Calculated properties

PET-OMAD-S (machine-learned potential) predicts that Y2AuGe (Amm2) has a volume of the conventional unit cell of 183.4 Å³ and a number of atoms in the cell of 8.

PET-OMat-S (machine-learned potential) gives rhombohedral Mn3TeO6 (manganese orthotellurate) (R3) a unit cell volume (hexagonal axes) of 365.7 Å³ and a number of atoms in the cell of 30.

Stillinger-Weber (force field) gives trigonal ordered Cd0.5Hg0.5S (P3m1) a volume of the unit cell (4 atoms) of 99.94 Å³.

SevenNet-l3i5 (machine-learned potential) gives trigonal Hf3Nb3Al6C10 (P-3m1) a unit cell volume (Z = 1) of 256.4 Å³ and a volume per atom of 11.65 Å³.

MEAM (force field) predicts that monoclinic Li4Mg (C2/m) has a unit cell volume of 213.0 Å³, a number of formula units Z of 2 and a volume per atom of 21.30 Å³.

DFT-r2SCAN predicts that rhombohedral YPdCu2Ga4 (R-3m) has a volume of the conventional unit cell (hexagonal axes, Z = 3) of 393.1 Å³.

PET-OMAD-S (machine-learned potential) predicts that trigonal AlSiCN (P3m1) has a volume of the unit cell of 41.74 Å³, a number of atoms in the cell of 4 and a volume per atom of 10.43 Å³.

DFT-r2SCAN gives orthorhombic Pd2GeP (Pmc21) a unit cell volume (Z = 2) of 126.0 Å³ and a volume per atom of 15.75 Å³.

DFT-PBEsol predicts that tetragonal Hg2ZnSe2Te (I-4m2) has a unit cell volume (12 atoms) of 338.9 Å³ and a volume per atom of 28.24 Å³.

SOGGA predicts that orthorhombic Ge2Si5C (Pmm2) has a cell volume V of 141.7 Å³ and a number of atoms in the cell of 8.

PET-MAD-S 1.6 (machine-learned potential) predicts that orthorhombic TlPbBr3 (Pnma) has a unit cell volume of 679.0 Å³ and a number of atoms in the cell of 20.

MACE-MPA-0 (machine-learned potential) predicts that orthorhombic Pb3ZrTi2O9 (Pmm2) (remark: doubtful: it relaxed to a cell whose proportions differ from the given one's by over 8%) has a unit cell volume (15 atoms) of 222.0 Å³.

SevenNet-l3i5 (machine-learned potential) predicts that hcp Tc (P63/mmc) has a unit cell volume (2 atoms) of 29.19 Å³ and a volume per atom of 14.60 Å³.

DFT-HSE06 predicts that monoclinic Mg3ZnHg2O6 (Pm) has a unit cell volume (Z = 1) of 142.7 Å³.

MACE-MPA-0 (machine-learned potential) gives cubic FeCo2Al (Fm-3m) a conventional cell volume of 187.2 Å³ and a number of formula units Z of 4.

DFT-r2SCAN gives YTiTa2O8 (P2) a cell volume V of 145.3 Å³ and a number of atoms in the cell of 12.

WC predicts that antifluorite rubidium sulfide has a cell volume V of 454.1 Å³ and a number of atoms in the cell of 12.

r2SCAN+D3(BJ)+SOC predicts that cubic Cs2KWF6 (Fm-3m) has a volume of the unit cell of 765.9 Å³ and a number of formula units Z of 4.

DFT-PBEsol predicts that orthorhombic Al2SSe2 (Imm2) has a cell volume V of 236.4 Å³ and a number of formula units Z of 2.

DFT (LDA) gives orthorhombic CoPdAgIn (Pmmm) (remark: doubtful: it relaxed to a cell whose proportions differ from the given one's by over 8%) a unit cell volume of 59.07 Å³, a number of formula units Z of 1 and a volume per atom of 14.77 Å³.

DFT-r2SCAN gives WPd2Au (R-3m) a unit cell volume (hexagonal axes) of 188.7 Å³ and a number of formula units Z of 3.

DFT-PBEsol gives trigonal Zr2O (P-3m1) a unit cell volume of 47.21 Å³ and a number of atoms in the cell of 3.

r2SCAN+rVV10 predicts that monoclinic SnMoO4F2 (P21/m) has a unit cell volume (Z = 2) of 196.0 Å³.

DFT-r2SCAN gives orthorhombic V6Rh27Cd17Zn12Ge (Fmm2) a cell volume of 3858 Å³ and a number of formula units Z of 4.

DFT-r2SCAN predicts that monoclinic V3Se2S2 (C2/m) has a cell volume V (Z = 2) of 254.8 Å³.

DFT-r2SCAN predicts that PdPt2Cu (Cmmm) has a cell volume V of 114.7 Å³ and a number of formula units Z of 2.

DFT-r2SCAN predicts that orthorhombic ZnAl4ON4 (Cmc21) has a cell volume V of 425.2 Å³, a number of formula units Z of 4 and a volume per atom of 10.63 Å³.

DFT-r2SCAN gives tetragonal FeNi4 (P4/mmm) a unit-cell volume of 215.4 Å³ and a number of formula units Z of 4.

r2SCAN+U predicts that YFeF6 (R-3) has a unit cell volume (hexagonal axes, Z = 3) of 377.5 Å³.

DFT-PBEsol gives hexagonal SrGaSn (P63/mmc) a volume of the unit cell of 329.5 Å³ and a number of atoms in the cell of 12.

RPBE gives orthorhombic ordered Hg0.25Mg0.75S0.5Se0.5 (Cmm2) a unit cell volume (16 atoms) of 426.9 Å³ and a volume per atom of 26.68 Å³.

r2SCAN+rVV10 gives monoclinic La6Si2SbTe3 (C2/m) a unit cell volume (24 atoms) of 793.9 Å³.